According to DFT-r2SCAN, Y5Sn3 (I4/mcm) has a ħω_p of 1.93 eV, an rms electron group velocity at EF of 2.81 ×10⁵ m/s, a ρ0 × λ of 44.2 ×10⁻¹⁶ Ω m², a smallest principal plasma frequency of 1.22 eV, an ωp,max of 2.86 eV and a resistivity–mean free path product along the best axis of 23.4 ×10⁻¹⁶ Ω m².

According to DFT-r2SCAN, GaHfN2 (P2/m) has a density of 7.54 g/cm3, a formation energy with respect to competing phases of 380 meV/atom and a cohesive energy (E_coh) of 5.63 eV per atom.

At the DFT-r2SCAN level, BaCaBO3F (P-6) (remark: without LO-TO splitting) shows a highest phonon wavenumber at q = 0 (without LO–TO splitting) of 1254 cm^-1.

At the r2SCAN+rVV10 level, RbAs4O6I (P6/mmm) shows a minimum As–O interatomic distance of 1.81 angstrom, a minimum Rb–O interatomic distance of 3.13 angstrom and a minimum As–I interatomic distance of 3.62 angstrom.